Simulation summary

When the (010) surface of ThSi in Cmcm is calculated with r2SCAN meta-GGA (remark: on (010), next to Th, at a higher saddle than the lowest, with the bond at 1.33 Å), the r2SCAN TS energy for N2 dissociation relative to the gas-phase molecule and clean surface is -0.92 eV.